Simulation summary

non-crystalline 42.9Ta2O5·47.1PbO·10SiO2 | r2SCAN with HSE06's shift (remark: a learned potential made the glass) | calculated Tauc gap energy ET 4.20 eV | n (λ = 633 nm) 2.081
non-crystalline 47.1Ta2O5·32.4ZrO2·20.6SiO2 | r2SCAN with HSE06's shift (remark: a learned potential made the glass) | calculated Tauc gap energy ET 4.822 eV | n (λ = 633 nm) 2.011
non-crystalline Ga30As21Se49 | r2SCAN with HSE06's shift (remark: a learned potential made the glass; this method failed a lab check: Tauc gap, between like materials) | calculated Tauc gap energy ET 1.606 eV
non-crystalline 94.7ZrO2·5.3Ta2O5 | r2SCAN with HSE06's shift (remark: a learned potential made the glass) | calculated Tauc gap energy ET 5.036 eV | n (λ = 633 nm) 2.186